Simulation summary

* AlBa4Si3 (No. 38): r2SCAN root-mean-square Fermi speed ⟨v_F²⟩^(1/2) 2.46 10⁵ m/s
* PaP3 (C2/m): r2SCAN root-mean-square Fermi speed ⟨v_F²⟩^(1/2) 2.80 10⁵ m/s